formula	symmetry	method	result
GaAl5P5Sb	P3m1	PBEsol	unit cell volume (Z = 1) 260.2 Å³
hexagonal Sc2PBi	No. 194	LDA	unit cell volume (Z = 2) 168.4 Å³
tetragonal Ca2Rh4SbAs3	No. 115	r²SCAN	unit cell volume 186.4 Å³; number of formula units Z 1
monoclinic Rb2KCeCl6	No. 14	r²SCAN+U	unit-cell volume 688.0 Å³; number of atoms in the cell 20; volume per atom 34.40 Å³
monoclinic LiTlF2	No. 15	PBE	conventional cell volume 523.8 Å³; number of formula units Z 8; volume per atom 16.37 Å³
Na3VO4	I-43m	r²SCAN	unit cell volume (Z = 2) 200.6 Å³; volume per atom 12.54 Å³
monoclinic C7H9ClO3	No. 4	r²SCAN+rVV10	unit cell volume (80 atoms) 760.8 Å³; volume per atom 9.510 Å³
rhombohedral In7N3Sb4	No. 146	HSE06	unit cell volume (hexagonal axes) 1026 Å³; number of formula units Z 3
FeSi-type RuSi	P213	PBE	unit cell volume 106.1 Å³; number of formula units Z 4; volume per atom 13.27 Å³
monoclinic C32H22CuF2N6S4	No. 12	r²SCAN+rVV10	unit cell volume (134 atoms) 1587 Å³
rocksalt AlP	-	GFN1-xTB (tight binding)	volume of the conventional unit cell (Z = 4) 138.8 Å³; volume per atom 17.35 Å³
orthorhombic Zr2Sn	No. 62	r²SCAN	volume of the conventional unit cell 268.1 Å³; number of formula units Z 4; volume per atom 22.34 Å³
tetragonal EuNiSi	No. 109	r²SCAN	unit-cell volume (Z = 4) 233.9 Å³
cubic Co	No. 225	r²SCAN	volume of the unit cell (4 atoms) 43.61 Å³
orthorhombic RbP5	No. 26	r²SCAN+rVV10	unit cell volume 605.0 Å³; number of formula units Z 4
orthorhombic Li	No. 63	PBE	unit-cell volume (4 atoms) 80.51 Å³